HgLi2SI2 (space group Cmc21, orthorhombic)
functional: r2SCAN+rVV10
Hg 5d PDOS per atom integrated over occupied states: 9.9
VBM-referenced center of mass of the occupied Hg 5d partial DOS: -5.93 eV
S 3p PDOS per atom integrated over occupied states: 5.0
I 5p PDOS per atom integrated over occupied states: 5.7
VBM-referenced center of mass of the occupied I 5p partial DOS: -0.90 eV

MnPbTlCl5 (space group C2/c, monoclinic)
functional: r2SCAN+SOC
magnetocrystalline anisotropy coefficient: 0.044 MJ/m³
magnetic anisotropy energy (MAE): 0.068 meV per magnetic atom

SnHf2S2Se4 (space group P3m1, trigonal)
functional: PET-OMAD-S+D3(BJ) (machine-learned potential)
B_0: 43 GPa

Ag7Sb9O25 (space group R3m)
functional: r²SCAN
O 2p PDOS per atom integrated over occupied states: 5.1
VBM-referenced center of mass of the occupied O 2p partial DOS: -3.34 eV

alpha-Ta5Si3 (space group I4/mcm, tetragonal)
functional: PBEsol+SOC
electrical resistivity along the a axis at room temperature: 120 μΩ cm
ρ (I ∥ c) at room temperature: 70 μΩ cm
observed: resistivity = 108 μΩ cm

In3PdY (space group Pnma, orthorhombic)
functional: r²SCAN
ρ × λ (worst axis): 45.7 ×10⁻¹⁶ Ω m²

α-CdCs2I4
functional: r2SCAN+rVV10
highest lattice vibrational frequency: 168 cm⁻¹
maximum ω_LO(Γ): 168 cm⁻¹
phonon band centre: 63 cm⁻¹
T_D derived from the average phonon frequency: 121 K
maximum phonon gap: 35 cm⁻¹
E_ZPE: 11.8 meV per atom

SnAgSc (space group F-43m, cubic)
functional: r²SCAN
ε_2^inter(0.5 eV): 0.26
ε_2^inter(0.75 eV): 0.13
ε_2^inter(1 eV): 13
ε_2^inter(1.25 eV): 18
ε_2^inter(1.5 eV): 19
ε_2^inter(2 eV): 22

BiRh2PS2 (space group P21, monoclinic)
functional: SCAN+rVV10
effective mass of electrons: 0.39 m0

tetragonal PrSF(001)/cubic GaAs(100)
functional: r2SCAN+rVV10
work per unit area to separate the interface into two free surfaces: 1.01 J m-2
shortest distance across the interface: 2.62 Å
interface dipole potential: -0.194 eV

C9H14N4NiS4 (space group P-1, triclinic)
functional: r2SCAN+rVV10
H 1s PDOS per atom integrated over occupied states: 0.6
VBM-referenced center of mass of the occupied H 1s partial DOS: -5.86 eV
S 3p PDOS per atom integrated over occupied states: 4.0
VBM-referenced center of mass of the occupied S 3p partial DOS: -3.29 eV

YbFrTe2 (space group R-3m, rhombohedral)
functional: HSE06
largest sphere-integrated Yb moment magnitude: 0.93 μ_B

TlTi2C MAX phase
functional: r²SCAN
B_0: 135 GPa

AlGa2Sr (space group Pnma, orthorhombic)
functional: r²SCAN
average volume of strontium atoms by Bader partitioning: 20.0 Å3
average volume of gallium atoms by Bader partitioning: 27.9 Å3
average volume of aluminum atoms by Bader partitioning: 15.3 Å3

Co5Sc12Sb (space group Immm, orthorhombic)
functional: r²SCAN
net spin moment with SOC: 0.18 μB per formula unit

α-Ni2P2O7
functional: r2SCAN+U
μ_0M_s: 0.098 T

Nb4TaTiN6 (space group P-6m2, hexagonal)
functional: PET-MAD-S 1.6 (machine-learned potential)
modulus of rigidity (Hill average): 186.3 GPa
Young's modulus E in the Hill approximation: 446.0 GPa
elastic stiffness constant C11: 500.2 GPa
elastic stiffness constant C12: 161.5 GPa
elastic stiffness constant C13: 73.27 GPa
elastic stiffness constant C33: 593.2 GPa

Nb5CN4 (space group P-6m2, hexagonal)
functional: vdW-DF-cx
DOS within ~0.2 eV of E_F: 0.299 states/eV per atom

PtBaCl6 (space group C2/c, monoclinic), K-on-Ba substitution
functional: r2SCAN+rVV10 with HSE06 band edges
remark: further charges may be stable
emission bandwidth at room temperature for electron capture by a center of charge 0: 0.47 eV

KNb3O12Te2 (space group Pbcm, orthorhombic)
functional: r²SCAN
Te 5p PDOS per atom integrated over occupied states: 1.8
VBM-referenced center of mass of the occupied Te 5p partial DOS: -3.99 eV
O 2p PDOS per atom integrated over occupied states: 4.9
VBM-referenced center of mass of the occupied O 2p partial DOS: -2.29 eV

Zn7AuCa2 (space group P-4m2, tetragonal)
functional: r²SCAN
Zn–Zn nearest-neighbor distance: 2.46 Å
NN Au–Zn separation: 2.59 Å
NN Ca–Zn separation: 3.18 Å

BaYNiS3 (space group Cmcm)
functional: HSE06
calculated energy gap: 1.15 eV

zinc-blende CdTe, Cl-Ga pair (Cl_Te–Ga_Cd)
functional: HSE06
remark: shallow levels aren't counted
max. stable charge state: 2 e
lower limit of the stable charge-state range: 0 e

NpAcSrN4 (space group I4mm, tetragonal)
functional: r2SCAN shifted to the HSE06 gap
calculated E_onset − E_g: 0.12 eV
direct absorption onset at α = 10 μm⁻¹: 2.26 eV
α at 589 nm (direct transitions only): 6.6 per μm
maximum theoretical PV efficiency for a 0.5-micrometer-thick absorber (direct absorption only): 26.8 %

P-3m1 La2O2Se(0001) on P-3m1 TiS2(0001)
functional: r2SCAN+rVV10 with HSE06 band edges
valence-band edge of the film above that of the substrate: -0.0520 eV
conduction-band edge of the film above that of the substrate: 2.59 eV

EuScAs (space group I4/mmm)
functional: r²SCAN
average volume of europium atoms by Bader partitioning: 23.2 Å3
average volume of scandium atoms by Bader partitioning: 16.3 Å3
average volume of arsenic atoms by Bader partitioning: 34.1 Å3

GdVO3 (space group P-1)
functional: r2SCAN+U
volume per atom: 12.6 Å³/atom

Na2KRbTe2 (space group P4mm, tetragonal)
functional: r2SCAN+rVV10
Te 5p PDOS per atom integrated over occupied states: 5.3
VBM-referenced center of mass of the occupied Te 5p partial DOS: -0.69 eV

R3m GeTe(11-20) on P-3m1 TiS2(0001)
functional: r2SCAN+rVV10
work per unit area to separate the interface into two free surfaces: 0.336 J m-2
shortest distance across the interface: 2.50 Å
interface dipole potential: -1.11 eV

Ca2CuO4 (space group I4/mmm)
functional: optB86b-vdW
volume per atom: 11.7 Å³/atom

1L-ZrS2 supported on Sb(0001)
functional: r2SCAN+rVV10
ideal work of separation (unrelaxed): 0.283 J m-2
equilibrium interlayer distance d_eq: 3.27 Å
WF of the contact: 4.20 eV

RhFe3Si4 (space group R3, rhombohedral)
functional: PBEsol
lowest zone-centre optic mode frequency (negative when imaginary): 175.7 cm⁻¹